Within HSE06 with spin-orbit coupling, Bi2PTe3IBr2 [Cm] is found to have an E_g^dir − E_g (HSE06+SOC) of 0.01 eV.